First-principles data

MnCu3 [Pm-3m], dilute-limit Al incorporation by DFT (r2SCAN) (remark: it replaces Mn; with a chemical potential of -0.18 eV for the replaced atom) => solution energy referenced to the solute's elemental chemical potential -1.01 eV
cubic perovskite SrNbO3 [Pm-3m], dilute Mn solute by DFT (r2SCAN) (remark: it replaces Nb; with a chemical potential of -0.12 eV for the replaced atom) => solution energy referenced to the solute's elemental chemical potential 0.42 eV
gray antimony (Sb), dilute-limit Ru incorporation by r2SCAN+rVV10 (remark: it replaces Sb) => solution energy referenced to the solute's elemental chemical potential 1.16 eV, enthalpy of dissolution per solute atom at saturation 2.05 eV, misfit volume ΔV -28.2 Å³ per solute atom
perovskite Ti3AlC, dilute-limit Cu incorporation by DFT (r2SCAN) (remark: it replaces Al; with a chemical potential of -0.95 eV for the replaced atom) => solution energy referenced to the solute's elemental chemical potential 0.01 eV
dicobalt boride [I4/mcm], dilute-limit Cu incorporation by DFT (r2SCAN) (remark: it replaces Co; with a chemical potential of 0.0 eV for the replaced atom) => solution energy referenced to the solute's elemental chemical potential 0.74 eV
CsCl-type ruthenium aluminide, dilute-limit Ca incorporation by DFT (r2SCAN) (remark: it replaces Al; with a chemical potential of -1.42 eV for the replaced atom) => solution energy referenced to the solute's elemental chemical potential 2.33 eV
Ta5N6 [P6_3/mcm], dilute-limit Rh incorporation by DFT (r2SCAN) (remark: it replaces Ta; with a chemical potential of -1.7 eV for the replaced atom) => solution energy referenced to the solute's elemental chemical potential 1.14 eV
VNiP [Pnma], dilute-limit Si incorporation by DFT (r2SCAN) (remark: it replaces P; with a chemical potential of -1.81 eV for the replaced atom) => solution energy referenced to the solute's elemental chemical potential -1.24 eV
HfMoN2 [Pnma], dilute-limit Al incorporation by DFT (r2SCAN) (remark: it replaces Hf; with a chemical potential of -2.92 eV for the replaced atom) => solution energy referenced to the solute's elemental chemical potential -0.42 eV